formula, space group, functional, remark, result
orthorhombic Na2MnS2, Ibam, GGA-PBE, -, unit cell volume 421.6 Å³; number of formula units Z 4
monoclinic NaAu3Se2, C2/m, r²SCAN, -, unit cell volume (Z = 4) 610.8 Å³
orthorhombic Mn2In, Cmcm, GGA-PBEsol, not the ground state, unit cell volume 181.2 Å³; number of formula units Z 4
hexagonal HfNbCS, P-6m2, r²SCAN, -, unit cell volume 113.9 Å³; number of formula units Z 2
monoclinic AlI3, P21/c, r²SCAN-L, -, unit cell volume (16 atoms) 709.4 Å³
tetragonal Sc4BiS3, I4/mmm, PET-OMAD-S (machine-learned potential), -, unit cell volume (16 atoms) 313.2 Å³; volume per atom 19.57 Å³
tetragonal LiWP, P4/nmm, r²SCAN, -, unit cell volume (6 atoms) 95.46 Å³; volume per atom 15.91 Å³
PbN2I2, C2/m, r²SCAN+rVV10, -, unit cell volume 354.7 Å³; number of formula units Z 2
Hf3Zr9O4, R32, r²SCAN+rVV10, -, unit cell volume (hexagonal axes) 845.3 Å³; number of formula units Z 3
orthorhombic Hf8RuTe6, Pmmn, r²SCAN, -, unit cell volume 759.3 Å³; number of atoms in the cell 30
cubic PtPN, P213, MACE-MPA-0 (machine-learned potential), -, unit cell volume (12 atoms) 154.1 Å³
Cu4GaTe5, R3m, GGA-PBEsol, -, unit cell volume (hexagonal axes) 756.4 Å³; number of formula units Z 3
tetragonal ZrRuPdSi2, I-4m2, SevenNet-0 (machine-learned potential), -, unit cell volume (Z = 2) 158.4 Å³
VPb, P213, DFT-LDA, -, unit cell volume 145.4 Å³; number of formula units Z 4
orthorhombic NaTeBr4, Cccm, r²SCAN+rVV10, -, unit cell volume (24 atoms) 753.4 Å³
CdI2-type SnSe2, -, PBEsol+D3(BJ), -, unit cell volume (3 atoms) 71.83 Å³